formula, symmetry, case, method, remark, result
monoclinic AuGeP, #5, evaluated at temperature T = 300 K, DFT (r2SCAN), -, lattice thermal conductivity 26 W/(m K); isotopically pure lattice thermal conductivity 26 W/(m K); lattice thermal conductivity in 100 nm grains 9.2 W/(m K); lattice thermal diffusivity 14 mm²/s; isochoric heat capacity 1.87 MJ/(m³ K); heat capacity weighted anharmonic linewidth percent of frequency 0.48
monoclinic GaInZnSe2S2, #5, evaluated at temperature T = 300 K, DFT (r2SCAN), -, lattice thermal conductivity (a) 6.8 W/(m K); lattice thermal conductivity (b) 9.3 W/(m K); lattice thermal conductivity (c) 7.1 W/(m K)
tetragonal In5CuSe4S4, #111, evaluated at temperature T = 300 K, r2SCAN+rVV10, -, lattice thermal conductivity 3.6 W/(m K); isotopically pure lattice thermal conductivity 3.7 W/(m K); lattice thermal conductivity in 100 nm grains 2.2 W/(m K); lattice thermal diffusivity 2.4 mm²/s; isochoric heat capacity 1.50 MJ/(m³ K); heat capacity weighted anharmonic linewidth percent of frequency 1.5
orthorhombic barium magnesium bismuth antimonide Ba2MgBiSb, #36, evaluated at temperature T = 600 K, r2SCAN+rVV10, -, lattice thermal conductivity 0.80 W/(m K); isotopically pure lattice thermal conductivity 0.80 W/(m K); lattice thermal conductivity in 100 nm grains 0.64 W/(m K); lattice thermal diffusivity 0.75 mm²/s; isochoric heat capacity 1.06 MJ/(m³ K); heat capacity weighted anharmonic linewidth percent of frequency 4.0
triclinic Ni2AgTeO6, #1, evaluated at temperature T = 600 K, r2SCAN+U, -, lattice thermal conductivity (a) 3.1 W/(m K); lattice thermal conductivity (b) 2.7 W/(m K); lattice thermal conductivity (c) 2.8 W/(m K)
rhombohedral lutetium ruthenium oxide Lu6RuO12, #148, evaluated at temperature T = 600 K, DFT (r2SCAN), "metallic, and in good metals electrons carry most of the heat; the lattice part leaves out scattering by electrons, so may be too high", lattice thermal conductivity 1.7 W/(m K); isotopically pure lattice thermal conductivity 1.7 W/(m K); lattice thermal conductivity in 100 nm grains 1.4 W/(m K); lattice thermal diffusivity 0.54 mm²/s; isochoric heat capacity 3.09 MJ/(m³ K); heat capacity weighted anharmonic linewidth percent of frequency 5.8
Ga3O3(PO4), R3m, at 600 K, DFT (r2SCAN), -, lattice thermal conductivity 3.0 W/(m K); isotopically pure lattice thermal conductivity 3.0 W/(m K); lattice thermal conductivity in 100 nm grains 2.5 W/(m K); lattice thermal diffusivity 0.90 mm²/s; isochoric heat capacity 3.31 MJ/(m³ K); heat capacity weighted anharmonic linewidth percent of frequency 5.0
rhombohedral platinum diselenide, #166, evaluated at temperature T = 600 K, r2SCAN+rVV10, -, lattice thermal conductivity 19 W/(m K); isotopically pure lattice thermal conductivity 19 W/(m K); lattice thermal conductivity in 100 nm grains 12 W/(m K); lattice thermal diffusivity 10 mm²/s; isochoric heat capacity 1.86 MJ/(m³ K); heat capacity weighted anharmonic linewidth percent of frequency 0.74
suolunite (Ca2Si2O5(OH)2·H2O), -, evaluated at temperature T = 300 K, DFT (r2SCAN), -, lattice thermal conductivity 1.6 W/(m K); isotopically pure lattice thermal conductivity 1.6 W/(m K); lattice thermal conductivity in 100 nm grains 1.5 W/(m K); lattice thermal diffusivity 0.70 mm²/s; isochoric heat capacity 2.31 MJ/(m³ K)
monoclinic MnAlO5P, #14, evaluated at temperature T = 600 K, r2SCAN+U, -, lattice thermal conductivity 2.7 W/(m K); isotopically pure lattice thermal conductivity 2.7 W/(m K); lattice thermal conductivity in 100 nm grains 2.2 W/(m K); lattice thermal diffusivity 0.98 mm²/s; isochoric heat capacity 2.73 MJ/(m³ K); heat capacity weighted anharmonic linewidth percent of frequency 4.2
orthorhombic potassium copper neptunium sulfide KCuNpS3, #63, evaluated at temperature T = 300 K, DFT (r2SCAN), -, lattice thermal conductivity (a) 4.7 W/(m K); lattice thermal conductivity (b) 0.67 W/(m K); lattice thermal conductivity (c) 3.2 W/(m K)
monoclinic cesium chromium sulfide CsCr5S8, #12, evaluated at temperature T = 600 K, DFT (r2SCAN), -, lattice thermal conductivity (a) 2.1 W/(m K); lattice thermal conductivity (b) 6.2 W/(m K); lattice thermal conductivity (c) 1.8 W/(m K)